First-principles data

At the r²SCAN level, AlBaGe (No. 187) shows a width of the hyperbolic range of photon energy of 0.15 eV, a chroma C* of 9, a lightness L* of 70, a redness a* of -2, a yellowness b* of 8 and a least plasma energy over polarisations of 2.44 eV.
According to r²SCAN, ScGa3Al2 (P-3m1) has a width of the hyperbolic range of photon energy of 0.00 eV, a chroma C* of 0.00, a lightness L* of 90, a redness a* of 0.00, a yellowness b* of 0.00 and a least plasma energy over polarisations of 4.22 eV.
At the r2SCAN+rVV10 level, YAsS (Pnma) shows a width of the hyperbolic range of photon energy of 0.00 eV, a chroma C* of 11, a lightness L* of 73, a redness a* of 1, a yellowness b* of 11 and a share of sunlight that a flat surface absorbs of 53 %.
At the r2SCAN+rVV10 level, Na2InSn (P-3m1) shows a width of the hyperbolic range of photon energy of 0.00 eV, a chroma C* of 10, a lightness L* of 77, a redness a* of 2, a yellowness b* of -9 and a least plasma energy over polarisations of 1.60 eV.
According to r²SCAN, Ti<sub>3</sub>MgN<sub>4</sub> (No. 65) has a width of the hyperbolic range of photon energy of 0.00 eV, a chroma C* of 11, a lightness L* of 51, a redness a* of 1, a yellowness b* of -10 and a least plasma energy over polarisations of 4.98 eV.
According to r²SCAN, Zn<sub>4</sub>Au<sub>3</sub>Pd (No. 229) has a width of the hyperbolic range of photon energy of 0.00 eV, a chroma C* of 19, a lightness L* of 84, a redness a* of 17, a yellowness b* of 9 and a least plasma energy over polarisations of 8.12 eV.
At the r2SCAN+rVV10 level, Th<sub>2</sub>BaSb<sub>4</sub>Te<sub>2</sub> (No. 139) shows a width of the hyperbolic range of photon energy of 1.02 eV, a chroma C* of 0.00, a lightness L* of 71, a redness a* of 0.00, a yellowness b* of 0.00 and a least plasma energy over polarisations of 0.80 eV.
According to r2SCAN+rVV10, MgRhCuSn (F-43m) has a width of the hyperbolic range of photon energy of 0.00 eV, a chroma C* of 15, a lightness L* of 65, a redness a* of -4, a yellowness b* of -14 and a least plasma energy over polarisations of 6.91 eV.
According to r²SCAN, Ga<sub>7</sub>Nb<sub>2</sub>C (No. 166) has a width of the hyperbolic range of photon energy of 0.00 eV, a chroma C* of 3, a lightness L* of 92, a redness a* of 0.00, a yellowness b* of 3 and a least plasma energy over polarisations of 3.07 eV.
At the r²SCAN level, CdPtCa (No. 62) shows a width of the hyperbolic range of photon energy of 0.00 eV, a chroma C* of 2, a lightness L* of 78, a redness a* of 2, a yellowness b* of 2 and a least plasma energy over polarisations of 4.24 eV.
At the r²SCAN level, RuReW<sub>5</sub>Ta<sub>3</sub> (No. 99) shows a width of the hyperbolic range of photon energy of 0.00 eV, a chroma C* of 4, a lightness L* of 78, a redness a* of 3, a yellowness b* of 2 and a least plasma energy over polarisations of 3.10 eV.
At the r²SCAN level, YPd2Tl (Fm-3m) shows a width of the hyperbolic range of photon energy of 0.00 eV, a chroma C* of 27, a lightness L* of 72, a redness a* of 14, a yellowness b* of 23 and a least plasma energy over polarisations of 6.08 eV.